ZrSiGe2 (Amm2, orthorhombic) by LDA → unit cell volume (8 atoms) 158.8 Å³
WO3 (Pbcm, orthorhombic) by PBEsol → conventional cell volume (16 atoms) 222.5 Å³, volume per atom 13.90 Å³
NaBa2Ca2B3N6 (C2/m, monoclinic) by r2SCAN → cell volume 434.8 Å³, number of formula units Z 2
W3MoS8 (P-6m2) by r2SCAN+D4 → cell volume (12 atoms) 218.5 Å³
hexagonal CdTe by PBE → cell volume V (Z = 2) 145.7 Å³
La2Pt5Zn5 (Pmmm, orthorhombic) by r2SCAN → unit-cell volume 217.9 Å³, number of formula units Z 1
TiNbFe (Imma, orthorhombic) by r2SCAN → cell volume V 183.4 Å³, number of atoms in the cell 12
AcThB4C2 (R-3m) by r2SCAN → unit-cell volume (hexagonal axes) 949.7 Å³, number of atoms in the cell 72
Ba3Sc2O5I2 (I4/mmm, tetragonal) by r2SCAN+rVV10 → unit cell volume 506.2 Å³, number of atoms in the cell 24
Hf4MoPd (P4/mmm, tetragonal) by r2SCAN → unit-cell volume 115.5 Å³, number of formula units Z 1
RbYbBr3 (Pnma, orthorhombic) by r2SCAN → volume of the unit cell (20 atoms) 702.0 Å³
Ag2CuNpO6 (C2/m) by r2SCAN → cell volume V 263.2 Å³, number of formula units Z 2
PdAg2Au8 (C2/m) by r2SCAN → unit-cell volume 378.4 Å³, number of atoms in the cell 22
InGaPBi (P3m1, trigonal) by r2SCAN+D3(BJ) → cell volume (4 atoms) 112.6 Å³, volume per atom 28.15 Å³
AgAl3As2Te2 (P-4m2, tetragonal) by r2SCAN+rVV10 → volume of the conventional unit cell (Z = 1) 210.2 Å³
Hf2Zr2Ni7Ge6 (Fmmm, orthorhombic) by PBE → cell volume (Z = 4) 999.3 Å³, volume per atom 14.70 Å³